Calculated properties

We ran r2SCAN on Sr2Pd2Pt (Immm) and found that its 4d-projected local density of states at the Fermi level per eV per strontium atom is 0.18, its 4d-projected local density of states at the Fermi level per eV per palladium atom is 0.18 and its 5d-projected local density of states at the Fermi level per eV per platinum atom is 0.29.
When U2AsN2 (P-3m1) is calculated with PBEsol, the heat of formation is -1.3 eV/atom.
When AgMg2SnSe4 (I-42m) is calculated with r2SCAN+rVV10, the 4d-projected electron count per Ag site in the occupied bands is 9.8, the centre of gravity of the occupied Ag 4d states with respect to the Fermi energy is -4.10 eV, the 5s-projected electron count per Sn site in the occupied bands is 1.6, the centre of gravity of the occupied Sn 5s states with respect to the Fermi energy is -7.11 eV, the 5p-projected electron count per Sn site in the occupied bands is 1.8 and the 4p-projected electron count per Se site in the occupied bands is 5.0.
When P incorporated on the Si sublattice (P_Si) (site 2 of 5) in Sn2Si5 (C2/m) (site fraction 1/30) is calculated with PBEsol (remark: doubtful), the total magnetic moment per cell is 0.239 μB and the highest spin moment of any atom is 0.019 μB.
We ran HISS on cubic Hf3N4 and found that its electron effective mass m* is 0.38 m_e.
Experimentally, Ga2O3 (C2/m) has a band gap of 4.98 eV. When β-Ga2O3 (C2/m) is calculated with G0W0 with spin-orbit coupling, the calculated VBM–CBM gap is 4.8 eV.
We ran r2SCAN on TlCuPO4 (C2/c) and found that its heat of formation is -1.7 eV/atom.
When a neutral vacant Te site (Va_Te) (next to 1 La and 5 Y) in LaY3Te4 (Cmmm) (48-atom cell, μ_i = μ_i(pure element)) is calculated with r2SCAN+rVV10, the defect formation enthalpy ΔH_f is 3.7 eV.
When TiVC2 (P4/mmm) is calculated with HSE06, the density of states N(E) averaged over approximately E_F ± 0.4 eV is 0.300 states/eV per atom.
We ran r2SCAN on Li5CuSe3 (C2/c) and found that its heat of formation is -1.2 eV/atom.
When a (10-10) slab of Sr5Ta4O15 (P-3c1) (O-terminated, with Sr2TaO2 beneath, from the bulk band edges) is calculated with HSE06, the conduction band minimum below the vacuum level is 1.8 eV.
When ZnAl3 (C2/m) is calculated with BEEF-vdW, the frequency of the lowest Γ-point optical mode (negative values denote imaginary frequencies) is 89.47 cm⁻¹.
When Y4C3 (I-43d) (bands: hse06, direction: fastest, kelvin: 300, field: 100, length: 50) is calculated with ensemble Monte Carlo (on r2SCAN's valleys corrected by HSE06) (remark: with imaginary phonons left out), the peak drift velocity v_p of electrons is 1.23 10⁷ cm/s, the field E at which electron v_d reaches 90% of v_max is 85 kV/cm, the electron drift velocity reduction from E_peak to 2E_peak is 17 %, the drift velocity of electrons in an electric field of 100 kV/cm is 1.17 10⁷ cm/s, the ensemble-averaged electron energy at a field strength of 100 kV/cm is 0.106 eV and the average electron transit velocity for the first 50 nm traveled in a 100 kV/cm field is 1.13 10⁷ cm/s.
We ran r2SCAN with spin–orbit coupling on mobile electrons in γ-MoC (P-6m2) (remark: The undoped crystal's own electrons and holes change the coefficient by 10 μV/K or more up to 10²¹ per cm³ at 300 K, up to 10²¹ at 600 K and up to 10²¹ at 900 K, and the second set's often at heavier doping and lower temperature too. Those values, of which some even have their sign reversed, hang on the overlap, and on giving electrons and holes the same relaxation time. r2SCAN can close a real gap. HSE06 gives these bands no gap) and found that its Seebeck coefficient (1e+18 cm⁻³ doping, 300 K) is 6 uV/K, its Seebeck coefficient (1e+19 cm⁻³ doping, 300 K) is 6 uV/K, its Seebeck coefficient (1e+20 cm⁻³ doping, 300 K) is 6 uV/K and its Seebeck coefficient (1e+21 cm⁻³ doping, 300 K) is 5 uV/K.
We ran r2SCAN on CaAl2O4 (P2_1/m) ((001) plane strained biaxially by +0.8%) and found that its E_strain is 1.686 meV/atom and its mean in-plane stress (negative in compression) is 3.232 GPa.
When Hf(CN2)2 (Pbcn) is calculated with r2SCAN, the electron effective mass for density of states calculations is 1.3 m_e, the CB effective density of states at 300 K is 3.6e+19 cm^-3, the splitting between the lowest and second-lowest conduction bands is 0.13 eV, the hole effective mass m_p* is 1.3 m_e, the hole DOS effective mass is 1.7 m_e and the effective density of states in the valence band at 300 K is 5.7e+19 cm^-3.
We ran AM05 on a (110) slab of cubic Cs2AgFeCl6 (7.1 Å thick film) (remark: not the ground state) and found that its conduction band minimum below the vacuum level is 5.3 eV.
When CaSeO4 (Cmce) is calculated with r2SCAN, the electron effective mass m* is 0.59 m_e.
When Y5In (Cmmm) is calculated with r2SCAN, the ρλ product along the least favorable axis is 39.0 ×10⁻¹⁶ Ω m².
When CaLa5Si12ON21 (Cm) is calculated with r2SCAN+U ΔSCF, scaled to measurement, the estimated lowest 4f→5d absorption energy of Ce³⁺ is 2.77 eV.
When a Se-on-Te antisite (Se_Te) in CdZn4Te4Se (Imm2) (Wyckoff position 4d (0, 0.1, 0.28), growth conditions most favorable for the defect) is calculated with r2SCAN+rVV10 with HSE06 band edges, the formation energy with the Fermi level at midgap is 0.13 eV.
We ran r2SCAN on Sr3Ni6Sb4As2 (Immm) and found that its luminous transmittance of a 10 nm thick film is 42 %, its bandwidth of hyperbolic dispersion is 0.00 eV and its interband ε_2 averaged over 800–2500 nm is 23.
We ran r2SCAN+rVV10 with HSE06 band edges on vanadium incorporated on the Mg sublattice in AgMg2AlTe4 (I-42m) (at the defect's most favorable μ limit) (remark: further charges may be stable) and found that its ΔE_f(q = +1) with the Fermi energy at the VBM is 0.09 eV, its ΔE_f(q = 0) with the Fermi energy at the VBM is 1.09 eV, its ΔE_f(q = -1) with the Fermi energy at the VBM is 3.60 eV and its ΔE_f(q = -2) with the Fermi energy at the VBM is 6.91 eV.
When Cu2HfSi (Cmcm) is calculated with r2SCAN, the interband ε_2 averaged over 800–2500 nm is 25.
We ran r2SCAN+rVV10 on amorphous C43Si31H26 at 2.373 g/cm³ (remark: a learned potential made the glass) and found that its harmonic c_V at 500 K is 1.20 J/(g K) and its harmonic c_V at 600 K is 1.31 J/(g K).
When AgHg2I (R3m) is calculated with r2SCAN+rVV10, the electron effective mass for density of states calculations is 2.4 m_e, the CB effective density of states at 300 K is 9.2e+19 cm^-3, the splitting between the lowest and second-lowest conduction bands is 0.93 eV, the hole effective mass m_p* is 0.20 m_e, the hole DOS effective mass is 0.22 m_e and the effective density of states in the valence band at 300 K is 2.6e+18 cm^-3.
When YZrIrO6 (P2_1/c) is calculated with r2SCAN, the crystal density is 7.02 g/cc, the E_compound − E_competing phases is 62 meV/atom and the cohesion energy is 6.38 eV/atom.
We ran r2SCAN+U and HSE06 on Sc2Ti4O9 (Cc) and found that its highest longitudinal piezoelectric constant e is 0.49 C/m², its largest longitudinal piezoelectric modulus d is 2.1 pC/N, its largest shear component of the piezoelectric strain tensor is 4.9 pC/N, its absolute hydrostatic piezoelectric constant d_h is 1.1 pC/N, its piezoelectric voltage constant g_33 maximized over crystal orientation is 12.7 mV m/N and its highest electromechanical coupling constant K² (thickness mode) is 0.5 %.
We ran r2SCAN on Mn2Pd4InP (R-3m) and found that its crystal density is 9.232 g/cc, its avg. NN distance r_NN is 2.590 Å, its lattice parameter along the a axis is 4.435 Å, its unit cell dimension c is 21.59 Å and its mean distance d_avg of the 8 nearest atoms from the P site is 2.621 Å.
We ran r2SCAN+rVV10 on BaBi2F12 (P1) and found that its mean atomic volume is 15 Å^3/atom.
When Li2Co(SO4)2 (P2_1/c) is calculated with r2SCAN+U, the maximum phonon frequency is 1250 cm⁻¹, the average phonon wavenumber is 501 cm⁻¹, the Debye temperature from the mean lattice vibrational frequency is 960 K, the largest phonon DOS gap is 330 cm⁻¹, the zero-point vibrational energy is 93.1 meV/atom and the constant-volume specific heat (Cv, 298 K) is 0.791 J/(g K).
When Ca on Sb's site in BiSb7Te12 (C2/m) is calculated with a hydrogen-like model (on r2SCAN+rVV10's band mass) (remark: a hydrogen-like estimate), the E_A − E_V is 0.00 eV and the distance of the deepest charge transition level from the closer band edge is 0.00 eV.